| Compound | Symmetry | Functional | Orientationally averaged coefficient of linear thermal expansion α at 300 K from a machine-learned interatomic potential [ppm/K] | Mean α_L (ML potential, 300–1000 K) [ppm/K] | Thermodynamic Grüneisen parameter at 300 K computed with a machine-learned interatomic potential | Thermal pressure coefficient αK_T at 300 K (MLIP) [MPa/K] |
|---|---|---|---|---|---|---|
| Re3Tc5OsGe | Pm | a learned potential, quasi-harmonic to first order, on a structure that the potential relaxed and DFT didn't | 5.9 | 6.2 | 2.11 | 5.76 |